We ran HSE06 with spin–orbit coupling on the Zn₀.₂₅Cd₀.₇₅Se/Zn₀.₂₅Mg₀.₇₅Se₀.₇₅Te₀.₂₅ heterojunction, coherently strained to (001)-oriented InP and found that its electron barrier from the first layer into the second is 0.991 eV, its hole barrier from the first layer into the second is 0.112 eV, its calculated first layer's gap is 1.51 eV and its calculated second layer's gap is 2.61 eV.
We ran HSE06 with spin–orbit coupling on the In₀.₆₈₇₅Al₀.₃₁₂₅As₀.₃₇₅P₀.₆₂₅/In₀.₉₃₇₅Ga₀.₀₆₂₅P heterojunction, coherently strained to (001)-oriented In₀.₇₅Al₀.₂₅P and found that its electron barrier from the first layer into the second is -0.255 eV, its hole barrier from the first layer into the second is 0.018 eV, its calculated first layer's gap is 1.669 eV and its calculated second layer's gap is 1.432 eV.
We ran a dielectric-dependent hybrid with spin–orbit coupling on CaSnO3/KTaO3 on CaSnO3(001) (remark: this method failed a lab check: barrier for electrons) and found that its electron barrier from the first layer into the second is -0.591 eV.
When the GaSb/In₀.₂₅Al₀.₇₅Sb heterojunction, coherently strained to (001)-oriented In₀.₂₅Al₀.₇₅Sb is calculated with HSE06 with spin–orbit coupling, the electron barrier from the first layer into the second is 0.732 eV, the hole barrier from the first layer into the second is 0.427 eV, the calculated first layer's gap is 0.259 eV and the calculated second layer's gap is 1.417 eV.
When the AlAs₀.₈₇₅P₀.₁₂₅/GaAs₀.₇₅P₀.₂₅ heterojunction, coherently strained to (001)-oriented AlAs is calculated with HSE06 with spin–orbit coupling, the electron barrier from the first layer into the second is 0.082 eV, the hole barrier from the first layer into the second is -0.566 eV, the calculated first layer's gap is 1.951 eV and the calculated second layer's gap is 1.468 eV.
We ran HSE06 with spin–orbit coupling on ZnSe/GaAs0.625P0.375 on Ge(110) (remark: this method failed a lab check: barrier for electrons) and found that its electron barrier from the first layer into the second is 0.059 eV.
When the CdS/Hg₀.₄₃₇₅Cd₀.₅₆₂₅S heterojunction, coherently strained to (110)-oriented InP is calculated with HSE06 with spin–orbit coupling, the electron barrier from the first layer into the second is -0.513 eV, the hole barrier from the first layer into the second is -0.305 eV, the calculated first layer's gap is 2.087 eV and the calculated second layer's gap is 1.268 eV.
When the Si₀.₅₆₂₅Ge₀.₃₁₂₅Sn₀.₁₂₅/Si₀.₁₂₅Ge₀.₈₇₅ heterojunction, coherently strained to (001)-oriented Ge is calculated with HSE06 with spin–orbit coupling, the electron barrier from the first layer into the second is 0.249 eV, the hole barrier from the first layer into the second is -0.205 eV, the calculated first layer's gap is 0.767 eV and the calculated second layer's gap is 0.811 eV.
We ran HSE06 with spin–orbit coupling on the GaSb/In₀.₆₂₅Al₀.₃₇₅As₀.₈₁₂₅Sb₀.₁₈₇₅ heterojunction, coherently strained to (001)-oriented In₀.₅₅Ga₀.₄₅As and found that its electron barrier from the first layer into the second is -0.514 eV, its hole barrier from the first layer into the second is 0.756 eV, its calculated first layer's gap is 0.650 eV and its calculated second layer's gap is 0.892 eV.
We ran a dielectric-dependent hybrid with spin–orbit coupling on the β-Al₁.₂₅Ga₀.₇₅O₃/β-Al₁.₅Ga₀.₅O₃ heterojunction, coherently strained to (001)-oriented β-Al₁.₅Ga₀.₅O₃ and found that its electron barrier from the first layer into the second is 0.195 eV, its calculated first layer's gap is 6.755 eV and its calculated second layer's gap is 7.041 eV.
We ran a dielectric-dependent hybrid with spin–orbit coupling on the La₀.₅Y₀.₅Al₀.₂₅Sc₀.₇₅O₃/K₀.₅Ag₀.₅NbO₃ heterojunction, coherently strained to (001)-oriented K₀.₅Ag₀.₅NbO₃ (remark: this method failed a lab check: barrier for electrons) and found that its electron barrier from the first layer into the second is -3.238 eV.
We ran HSE06 with spin–orbit coupling on In0.375Ga0.625As0.6875Sb0.3125/In0.5Al0.5As0.9375Sb0.0625 on InP(110) and found that its electron barrier from the first layer into the second is 0.288 eV, its hole barrier from the first layer into the second is 0.553 eV, its calculated first layer's gap is 0.422 eV and its calculated second layer's gap is 1.263 eV.
When CaSnO3/KTaO3 on Sr0.5Pb0.5TiO3(001) is calculated with a dielectric-dependent hybrid with spin–orbit coupling (remark: this method failed a lab check: barrier for electrons), the electron barrier from the first layer into the second is -0.744 eV.
We ran HSE06 with spin–orbit coupling on the GaN/In₀.₁₂₅Al₀.₈₇₅N heterojunction, coherently strained to (0001)-oriented In₀.₁₂₅Ga₀.₈₇₅N and found that its electron barrier from the first layer into the second is 0.691 eV, its calculated first layer's gap is 3.04 eV and its calculated second layer's gap is 4.16 eV.
When the MgS/In₀.₃₁₂₅Ga₀.₆₈₇₅P heterojunction, coherently strained to (110)-oriented GaAs is calculated with HSE06 with spin–orbit coupling (remark: this method failed a lab check: barrier for electrons), the electron barrier from the first layer into the second is -0.402 eV.
We ran a dielectric-dependent hybrid with spin–orbit coupling on the LaScO₃/SrSnO₃ heterojunction, coherently strained to (001)-oriented KTaO₃ (remark: this method failed a lab check: barrier for electrons) and found that its electron barrier from the first layer into the second is -2.386 eV.